Simulation summary

At the HSE06 level, Rb3As (rubidium arsenide) (space group Fm-3m) shows a unit cell volume of 618.6 Å³ and a number of atoms in the cell of 16.